We ran r2SCAN+rVV10 on ZnTe and found that its rate of energy dissipation of a hot electron by POP scattering is 0.296 eV/ps, its hot-electron polar optical phonon emission time is 53.9 fs, its hot-carrier effective mass for electrons is 0.134 m_0, its hot-hole cooling rate due to polar phonons is 0.583 eV/ps, its hot-hole mean free time for polar phonon emission is 27.3 fs and its hot-hole effective mass is 0.551 m_0.